DFT results

YSc2AgO in P4/mmm, #123 by DFT-r2SCAN => V/N 18.4 Å^3/atom
Tm4LuOsTe4 in P-1, #2 by r2SCAN+rVV10 => V/N 27.5 Å^3/atom
K6Pb2O5 in P-1, #2 by DFT-r2SCAN => V/N 22.8 Å^3/atom
ordered BaFeRhAs1.5P0.5 in C2, #5, at 4.5 GPa by DFT-PBEsol => V/N 18.8 Å^3/atom